Crystal  Symmetry  Case  Functional  Remark  Result
Cu7VGe2  I4/mmm, #139  -  DFT-PBEsol  -  ΔH_f 0.2 eV atom⁻¹
InTlRbCsO4  P2/m, #10  -  DFT-PBEsol  -  cell volume per atom 17 Å3/atom
CuNbO3Cl  P-1  -  DFT (r2SCAN)  -  energy above the ground-state hull 58 meV/atom; cohesive energy E_c 5.30 eV atom⁻¹; ρ 4.62 g/cm³
dizinc titanate (Zn2TiO4)  Imma, #74  -  r²SCAN+SOC  -  undoped conductivity σ along lattice vector a divided by scattering time τ at 900 K 8.1e-05 ×10¹⁸ per Ω m s; intrinsic σ/τ along b at 900 K 6e-05 ×10¹⁸ per Ω m s; σ_c/τ (undoped, 900 K) 3.7e-05 ×10¹⁸ per Ω m s
MoSi2 on Si(001), with segregated Sb  -  -  r²SCAN with HSE06 band edges  this method failed its lab check  Φ_Bn 0.48 eV; Φ_Bp 0.64 eV
Hg5Ga2S8  I-4m2  -  r²SCAN+rVV10  -  modulus of rigidity (G) 17 GPa; modulus of elasticity in tension 47 GPa
HfNiCl6  P-31c, #163  at 600 K  r²SCAN+U+rVV10  -  phonon thermal conductivity along the a axis 1.4 W m⁻¹ K⁻¹; b-axis lattice thermal conductivity 1.4 W m⁻¹ K⁻¹
ordered Ba0.5Sr0.5AgP  P-3m1, #164  at 300 K  r²SCAN+rVV10  -  median mean free path of heat carriers 22 nm; median velocity of the phonons responsible for heat conduction 2.0 km s⁻¹; median relaxation time of heat-carrying phonons 12 ps
BiSr3O6(11-23) surface  R-3, #148  top layer O, then 2 O  DFT (r2SCAN)  -  vacuum work function 4.4 eV
Mo2NbTi  P4/mmm, #123  -  DFT (r2SCAN)  -  width of the hyperbolic region 0.00 eV; mean interband ε″ (800–2500 nm) 36
ordered PtS0.5Se0.75Te0.75  P1, #1  neutral antisite Te on the Pt sublattice (next to 2 S and 4 Te), 24-atom cell  r²SCAN+D3(BJ)  -  average outward displacement of the defect's nearest neighbors 0.225 Å; largest displacement of a host atom 0.299 Å
CuBa8N2  C2/m, #12  -  r²SCAN+rVV10  -  copper electric field gradient (V_zz) 3.71 ×10²¹ V/m²; electric field gradient asymmetry η at the copper nucleus 0.70; absolute value of eQV_zz/h at the copper nucleus 19.7 MHz; position of the highest-frequency peak in the copper NQR spectrum 10.6 MHz; nitrogen electric field gradient (V_zz) -0.50 ×10²¹ V/m²; electric field gradient asymmetry η at the nitrogen nucleus 0.97
molybdenum ditelluride (0001) [P63/mmc] on a ditellurium pentoxide (100) [P21] substrate  -  -  r²SCAN+rVV10 with HSE06 band edges  -  valence-band offset (MoTe2 minus Te2O5) 1.82 eV; conduction-band offset (MoTe2 minus Te2O5) -0.31 eV
orthorhombic zinc tin nitride  Pna21, #33  -  r²SCAN+rVV10  -  K_0 155 GPa
VNb2B4  Immm, #71  -  DFT (r2SCAN)  -  ρλ along the worst axis 13.1 ×10⁻¹⁶ Ω m²
Cs6H3IBr2  C2/m  -  r²SCAN+rVV10  -  energy separation between the two highest valence bands 0.00 eV